Computed values

Task: estimate the r2SCAN result for Ge<sub>3</sub>WY (#194).
Answer: unit cell volume (10 atoms) 189.0 Å³